Calculated properties

[DFT (r2SCAN)] Mg5Ga4Sn (space group P4/mmm, tetragonal) (remark: metallic, and in good metals electrons carry most of the heat): Pugh's ratio B/G = 2.87, longitudinal speed of sound = 4.19 km s⁻¹, v_t = 2.04 km s⁻¹, average elastic wave velocity v_m = 2.30 km s⁻¹, Debye temp. = 254 K, lower limit of lattice thermal conductivity = 0.63 W m-1 K-1
[DFT (r2SCAN)] SmFeSi (space group P4/nmm, tetragonal) (remark: metallic, and in good metals electrons carry most of the heat): Pugh's ratio B/G = 1.94, longitudinal speed of sound = 4.60 km s⁻¹, v_t = 2.55 km s⁻¹, average elastic wave velocity v_m = 2.84 km s⁻¹, Debye temp. = 316 K, lower limit of lattice thermal conductivity = 0.76 W m-1 K-1
[DFT (r2SCAN)] Pr8B7Cl7 (space group P-1, triclinic) (remark: metallic, and in good metals electrons carry most of the heat): Pugh's ratio B/G = 1.54, longitudinal speed of sound = 4.39 km s⁻¹, v_t = 2.59 km s⁻¹, average elastic wave velocity v_m = 2.87 km s⁻¹, Debye temp. = 311 K, lower limit of lattice thermal conductivity = 0.70 W m-1 K-1
[DFT (r2SCAN)] SnTe3O8 (space group Ia-3, cubic): Pugh's ratio B/G = 0.86, longitudinal speed of sound = 3.78 km s⁻¹, v_t = 2.56 km s⁻¹, average elastic wave velocity v_m = 2.79 km s⁻¹, Debye temp. = 338 K, lower limit of lattice thermal conductivity = 0.82 W m-1 K-1
[DFT (r2SCAN)] BaCaPtO3 (space group C2/m, monoclinic): Pugh's ratio B/G = 2.11, longitudinal speed of sound = 4.89 km s⁻¹, v_t = 2.63 km s⁻¹, average elastic wave velocity v_m = 2.94 km s⁻¹, Debye temp. = 351 K, lower limit of lattice thermal conductivity = 0.91 W m-1 K-1
[DFT (r2SCAN)] Sc2NiCuGa4 (space group Amm2, orthorhombic) (remark: metallic, and in good metals electrons carry most of the heat): Pugh's ratio B/G = 1.58, longitudinal speed of sound = 5.67 km s⁻¹, v_t = 3.32 km s⁻¹, average elastic wave velocity v_m = 3.68 km s⁻¹, Debye temp. = 440 K, lower limit of lattice thermal conductivity = 1.1 W m-1 K-1
[r²SCAN+rVV10] C12H12CaN2O8 (space group P21/c): Pugh's ratio B/G = 2.05, longitudinal speed of sound = 4.53 km s⁻¹, v_t = 2.46 km s⁻¹, average elastic wave velocity v_m = 2.75 km s⁻¹, Debye temp. = 386 K, lower limit of lattice thermal conductivity = 1.2 W m-1 K-1
[DFT (r2SCAN)] PtAu2Sn6 (space group P-31m, trigonal) (remark: metallic, and in good metals electrons carry most of the heat): Pugh's ratio B/G = 3.41, longitudinal speed of sound = 3.40 km s⁻¹, v_t = 1.56 km s⁻¹, average elastic wave velocity v_m = 1.76 km s⁻¹, Debye temp. = 178 K, lower limit of lattice thermal conductivity = 0.42 W m-1 K-1
[DFT (r2SCAN)] Y4GeS3 (space group I4/mmm) (remark: metallic, and in good metals electrons carry most of the heat): Pugh's ratio B/G = 1.50, longitudinal speed of sound = 5.86 km s⁻¹, v_t = 3.48 km s⁻¹, average elastic wave velocity v_m = 3.85 km s⁻¹, Debye temp. = 407 K, lower limit of lattice thermal conductivity = 0.90 W m-1 K-1
[r²SCAN+rVV10] CsSbS6 (space group P2_1/c, monoclinic): Pugh's ratio B/G = 1.84, longitudinal speed of sound = 2.84 km s⁻¹, v_t = 1.60 km s⁻¹, average elastic wave velocity v_m = 1.78 km s⁻¹, Debye temp. = 173 K, lower limit of lattice thermal conductivity = 0.36 W m-1 K-1
[DFT (r2SCAN)] TaNb2C3 (space group C2/m, monoclinic) (remark: metallic, and in good metals electrons carry most of the heat): Pugh's ratio B/G = 1.46, longitudinal speed of sound = 7.86 km s⁻¹, v_t = 4.71 km s⁻¹, average elastic wave velocity v_m = 5.21 km s⁻¹, Debye temp. = 693 K, lower limit of lattice thermal conductivity = 1.9 W m-1 K-1
[DFT (r2SCAN)] ErSi (space group Pnma) (remark: metallic, and in good metals electrons carry most of the heat): Pugh's ratio B/G = 1.33, longitudinal speed of sound = 5.06 km s⁻¹, v_t = 3.09 km s⁻¹, average elastic wave velocity v_m = 3.42 km s⁻¹, Debye temp. = 370 K, lower limit of lattice thermal conductivity = 0.83 W m-1 K-1